Simulation summary

r2SCAN meta-GGA gives Ti6Al2O [Fm-3m, cubic] a Ti 3d electron count per atom (filled states) of 2.9, a DOS-weighted average of E − EF over occupied Ti 3d states of -1.31 eV, an Al 3p electron count per atom (filled states) of 2.6, a DOS-weighted average of E − EF over occupied Al 3p states of -2.41 eV, an O 2p electron count per atom (filled states) of 4.9 and a DOS-weighted average of E − EF over occupied O 2p states of -7.25 eV.
r2SCAN+rVV10 gives Cs2FeSe2 [Ibam, orthorhombic] a volume of 34 Å3/atom.
r2SCAN meta-GGA predicts that Tm4Ni13C4 [Cmmm, orthorhombic] has an average Bader charge of Tm of 1.65 e, an average Bader charge of Ni of -0.21 e and an average Bader charge of C of -0.98 e.
r2SCAN+rVV10 gives the TeO3(01-12)/GeS(001) interface a work of interfacial separation of 1.65 J/m2, a smallest cross-interface atomic separation of 1.74 Å and an interfacial dipole shift of 4.00 eV.